DFT results

HISS predicts that NaAgHgSiTe4 [I-4] has a unit cell volume of 527.9 Å³, a number of atoms in the cell of 16 and a volume per atom of 32.99 Å³.